Calculated properties

Calculations on the (010) surface of CaMnO3 (Pnma) with r2SCAN+U (remark: may be polar) yield a surface energy σ of 1.45 J m-2.
With r2SCAN meta-GGA, we obtain for the orthorhombic SrO2 (301) surface (Immm, No. 71) a surface energy σ of 0.52 J m-2.
Calculations on the cubic GaCoTaLi (110) surface (F-43m, No. 216) (8.3 Å thick) with GGA-PBEsol yield a surface energy σ of 2.25 J m-2.
With PET-OMat-S (machine-learned potential), we obtain for the (100) surface of GeSiC (I-4m2) (5.0 Å film) a surface energy σ of 1.40 J m-2.
With SevenNet-0 (machine-learned potential), we obtain for the hexagonal CuCaAs (11-20) surface (P-6m2, No. 187) (4.1 Å thick) a surface energy σ of 0.91 J m-2.
With r2SCAN meta-GGA, we obtain for the triclinic CuBa2TeO6 (010) surface (P-1, No. 2) (outermost layer Ba, subsurface O) a surface energy σ of 0.72 J m-2.
With r2SCAN meta-GGA, we obtain for the rhombohedral HfAlScMgO6 (10-14) surface (R3, No. 146) a surface energy σ of 1.58 J m-2.
With r2SCAN meta-GGA, we obtain for the monoclinic Sc4Se3S2 (201) surface (C2/m, No. 12) a surface energy σ of 0.49 J m-2.
Calculations on the Ruddlesden-Popper Al2La2SrO7 (001) surface with r2SCAN meta-GGA yield a surface energy σ of 0.98 J m-2.
With HSE06 hybrid DFT, we obtain for the tetragonal Al2Zn2Mg (100) surface (I4/mmm, No. 139) (11.6 Å thick) (remark: doubtful: it includes the strain energy of another functional's geometry) a surface energy σ of 1.07 J m-2.
Calculations on the tetragonal PbMgNa (001) surface (P4/nmm, No. 129) with r2SCAN meta-GGA yield a surface energy σ of 0.21 J m-2.
With r2SCAN meta-GGA, we obtain for the tetragonal BaLiN (001) surface (P4_2/mmc, No. 131) a surface energy σ of 0.58 J m-2.
With r2SCAN meta-GGA, we obtain for the orthorhombic InCd2AgS4 (120) surface (Pmn2_1, No. 31) a surface energy σ of 0.39 J m-2.
Calculations on the orthorhombic Sn2Pb3SeTe4 (010) surface (Imm2, No. 44) (12.6 Å thick) with DFT-LDA (remark: doubtful: it includes the strain energy of another functional's geometry) yield a surface energy σ of 0.27 J m-2.
Calculations on the (211) surface of In4AsP3 (I-42m) with r2SCAN+rVV10 yield a surface energy σ of 0.93 J m-2.
Calculations on the cubic PdHfGe (331) surface (F-43m, No. 216) with r2SCAN meta-GGA (remark: may be polar) yield a surface energy σ of 2.11 J m-2.
Calculations on the orthorhombic Al3Sc2 (311) surface (Fdd2, No. 43) with r2SCAN meta-GGA yield a surface energy σ of 1.51 J m-2.
With r2SCAN meta-GGA, we obtain for the (100) surface of AlMoO4F (C2/c) a surface energy σ of 0.53 J m-2.
Calculations on the orthorhombic V2SrO6 (100) surface (Pnma, No. 62) with r2SCAN+U yield a surface energy σ of 0.60 J m-2.
With r2SCAN+rVV10, we obtain for the tetragonal HgAgBa4GeAs (112) surface (P4/mmm, No. 123) a surface energy σ of 0.65 J m-2.
Calculations on the (001) surface of Mg6Pd (Cmcm) (ending in half a plane of Mg over Mg) with r2SCAN meta-GGA yield a surface energy σ of 0.99 J m-2.
Calculations on the rhombohedral TiAlO3 (10-14) surface (R32, No. 155) with r2SCAN meta-GGA yield a surface energy σ of 1.54 J m-2.
With r2SCAN meta-GGA, we obtain for the tetragonal Fe9Si (103) surface (P4/mmm, No. 123) a surface energy σ of 2.36 J m-2.
With r2SCAN+rVV10, we obtain for the tetragonal ThLa4SbTe4 (310) surface (I4/m, No. 87) a surface energy σ of 0.63 J m-2.
With r2SCAN meta-GGA, we obtain for the monoclinic Ca2P2S6 (011) surface (P2_1/c, No. 14) (outermost layer CaS, subsurface 4 S) a surface energy σ of 0.26 J m-2.
Calculations on the tetragonal GaAg2BO4 (100) surface (I-4, No. 82) (4.8 Å thick) with r2SCAN+rVV10 yield a surface energy σ of 0.92 J m-2.
With r2SCAN meta-GGA, we obtain for the (10-11) surface of YCu3S3 (R-3) a surface energy σ of 0.58 J m-2.
Calculations on the monoclinic YPr7Cs24O24 (31-2) surface (Cm, No. 8) with r2SCAN meta-GGA yield a surface energy σ of 0.23 J m-2.
Calculations on the monoclinic Bi2AgO3F (010) surface (P2_1/m, No. 11) (3.5 Å thick) with HSE06 hybrid DFT yield a surface energy σ of 0.21 J m-2.
With r2SCAN+U, we obtain for the cubic Mo2MgO4 (100) surface (Fd-3m, No. 227) (outermost layer half a plane of Mo2O4, subsurface Mg) a surface energy σ of 2.19 J m-2.
Calculations on the monoclinic SbO5As (11-2) surface (C2/c, No. 15) with r2SCAN meta-GGA yield a surface energy σ of 1.03 J m-2.
With r2SCAN+rVV10, we obtain for the (010) surface of Tl2Cu3GaSe4 (C222) a surface energy σ of 0.33 J m-2.